Simulation summary

MgBe4S5 (P21) | r2SCAN | cell volume V 317.4 Å³ | number of atoms in the cell 20
PtSnMoS6 (P3m1) | rev-vdW-DF2 | cell volume V 178.2 Å³ | number of formula units Z 1 | volume per atom 19.79 Å³
AlVSe2S2 (Pm) | PBE+D3(BJ) | cell volume V (6 atoms) 114.1 Å³
hafnium monosilicide (Cmcm) | r2SCAN | cell volume V 135.0 Å³ | number of atoms in the cell 8 | volume per atom 16.87 Å³
Li2MgH4 (I4/mmm) | PET-OMat-S+D3(BJ) (machine-learned potential) | cell volume V (Z = 2) 138.3 Å³ | volume per atom 9.875 Å³
AgRhSnS4 (Imma) | r2SCAN | cell volume V 568.4 Å³ | number of atoms in the cell 28
rock-salt KBr (Fm-3m) | CHGNet 0.3.0 (machine-learned potential) | cell volume V 303.8 Å³ | number of atoms in the cell 8
Rh2BiAsS2 (P21) | PBEsol | cell volume V 210.9 Å³ | number of formula units Z 2 | volume per atom 17.58 Å³
MnFe7 (Cmmm) | PBEsol | cell volume V (16 atoms) 172.7 Å³
rutile stannic oxide | r2SCAN | cell volume V 72.52 Å³ | number of formula units Z 2
TaVAsP (Imm2) | rSCAN | cell volume V (8 atoms) 122.2 Å³
Ba2CrWO6 (I4/mmm) | r2SCAN+U | cell volume V 259.2 Å³ | number of formula units Z 2
SrEuGe2N4 (I-4) | r2SCAN | cell volume V (16 atoms) 227.2 Å³
selenium (R-3m) | r2SCAN+D3(BJ) | cell volume V (hexagonal axes, 6 atoms) 156.4 Å³
ordered Rb0.5Na0.5NO3 (Pc) | r2SCAN | cell volume V (40 atoms) 598.8 Å³
TiNbN2 (P-6m2) | PET-OMAD-S (machine-learned potential) | cell volume V 40.34 Å³ | number of atoms in the cell 4 | volume per atom 10.09 Å³